First-principles data

formula	space group	method	remark	result
SrMnSb2	P4/nmm	BLYP	not the ground state	magnetic moment 3.47 μB per formula unit
Fe8In	C2/m	DFT-HSE06	another spin order may be lower	net magnetic moment 22.41 μB per formula unit
TbWB4	Cmmm	DFT-PBE	4f moments left out	total magnetic moment per formula unit 0.00 μB
Cu2Se	P43212	DFT-PBEsol	-	magnetic moment per formula unit 0.00 μB
Sc5Ga3	P63/mcm	rev-vdW-DF2	-	magnetic moment 0.00 μB per formula unit
LiMnSe2	I41/amd	DFT-r2SCAN	-	total spin moment 4.0 μB per formula unit
OsCl4	Cmmm	HSEsol	-	magnetic moment 0.00 μB per formula unit
ZrI3	C2/c	r²SCAN+D4	-	total magnetic moment 0.00 μB per formula unit